First-principles data

## orthorhombic Ga3Ca2Ge (space group Pmm2)
r²SCAN results
unit cell volume (Z = 1): 135.6 Å³
volume per atom: 22.60 Å³

## ZrTa3 (space group Fm-3m)
BEEF-vdW results
unit cell volume (Z = 4): 308.9 Å³

## cubic PbCa3O5 (space group P-43m)
MACE-MPA-0 (machine-learned potential) results
unit cell volume (Z = 1): 151.0 Å³
volume per atom: 16.78 Å³

## Hf5MoRu4 (space group P4/mmm)
r²SCAN results
unit cell volume: 171.2 Å³
number of atoms in the cell: 10

## orthorhombic SnGe (space group Pmma)
RPBE results
unit cell volume: 126.9 Å³
number of formula units Z: 2

## tetragonal Zr2SrBaO6 (space group P4/mmm)
PET-OMat-S (machine-learned potential) results
unit cell volume (10 atoms): 148.6 Å³

## Sb2Te3 (space group R-3c)
LDA results
unit cell volume (hexagonal axes, Z = 6): 1027 Å³
volume per atom: 34.23 Å³

## orthorhombic AlAg (space group Pmmn)
PBE+rVV10L results
unit cell volume: 66.38 Å³
number of formula units Z: 2

## cubic TaZrK2C6 (space group Fm-3m)
r²SCAN results
unit cell volume: 666.9 Å³
number of atoms in the cell: 40

## AlV4C3 MAX phase
r²SCAN results
unit cell volume (16 atoms): 166.2 Å³
volume per atom: 10.39 Å³

## monoclinic SnZrTe4 (space group P2/m)
PBE+D3(BJ) results
unit cell volume: 181.6 Å³
number of formula units Z: 1

## cubic Laves phase Pt2Pr
rVV10 results
unit cell volume: 496.6 Å³
number of formula units Z: 8

## tetragonal SnHfPb2O6 (space group P4/mmm)
revTPSS results
unit cell volume: 137.7 Å³
number of atoms in the cell: 10
volume per atom: 13.77 Å³

## orthorhombic Sn3HfBi4Ba4K4O24 (space group Fmmm)
r²SCAN results
unit cell volume: 2302 Å³
number of atoms in the cell: 160

## rhombohedral KPF6 (space group R-3)
r²SCAN results
unit cell volume (hexagonal axes): 310.9 Å³
number of formula units Z: 3

## orthorhombic SnBa3NaSb (space group Pmn21)
r2SCAN+rVV10 results
unit cell volume (12 atoms): 474.7 Å³

## orthorhombic RuTiTeO7 (space group C2221)
r2SCAN+rVV10 results
unit cell volume (40 atoms): 427.6 Å³

## NiAs-type CuSn (space group P63/mmc)
r2SCAN+SOC results
unit cell volume (4 atoms): 74.25 Å³

## CsTlO2 (space group C2/m)
r²SCAN results
unit cell volume: 402.1 Å³
number of formula units Z: 4

## rhombohedral LuNaS2 (space group R-3m)
r²SCAN results
unit cell volume (hexagonal axes): 259.2 Å³
number of atoms in the cell: 12

## RbKAg2Te2 (space group P-3m1)
PBEsol results
unit cell volume: 192.4 Å³
number of formula units Z: 1

## Mn2Fe2Pd3 (space group Imm2)
MACE-MPA-0 (machine-learned potential) results
unit cell volume (14 atoms): 192.6 Å³

## Cs3TlNp2O9 (space group P-3m1)
r²SCAN results
unit cell volume (15 atoms): 281.7 Å³

## tetragonal AlZn2CuS4 (space group I-42m)
r²SCAN results
unit cell volume: 303.4 Å³
number of atoms in the cell: 16
volume per atom: 18.96 Å³

## MnIr4AlB2 (space group R-3m)
r²SCAN results
unit cell volume (hexagonal axes): 295.7 Å³
number of atoms in the cell: 24
volume per atom: 12.32 Å³

## tetragonal Li2RbF3 (space group I4/mmm)
r2SCAN-L results
unit cell volume: 144.0 Å³
number of formula units Z: 2

## baddeleyite-type TiO2 (space group P21/c)
MACE-MPA-0 (machine-learned potential) results
unit cell volume: 119.5 Å³
number of atoms in the cell: 12

## MgSiO2I2 (space group Pmm2)
PBE+D3(BJ) results
unit cell volume: 114.1 Å³
number of formula units Z: 1
volume per atom: 19.01 Å³

## cubic Sn3SiGe4 (space group P-43m)
PET-OMat-S (machine-learned potential) results
unit cell volume: 222.5 Å³
number of atoms in the cell: 8

## monoclinic NiZr2Si (space group P21/m)
r²SCAN results
unit cell volume (8 atoms): 139.8 Å³

## ZrTi3Pb2O4 (space group Amm2)
r²SCAN results
unit cell volume: 307.9 Å³
number of formula units Z: 2
volume per atom: 15.40 Å³

## monoclinic W3NbS7Se (space group Pm)
PBE+D3(BJ) results
unit cell volume (12 atoms): 214.9 Å³